Computed values

crystal & symmetry & method & e-ph-limited resistivity at 300 K, minimised over current direction [μΩ-cm] \\
\hline
Ga$_2$Ni$_2$CoGe & Ama2, orthorhombic & DFT (r2SCAN) & 5.19 \\